Computed values

r2SCAN+rVV10 predicts that monoclinic C₆H₅Cu₂N₅ (P2₁/c, #14) has a unit cell volume of 783.4 Å³ and a number of formula units Z of 4.

DFT (PBEsol) predicts that tetragonal Co-Ni-Cu compound CoNiCu (P4mm, #99) has a unit cell volume of 64.24 Å³, a number of formula units Z of 2 and a volume per atom of 10.71 Å³.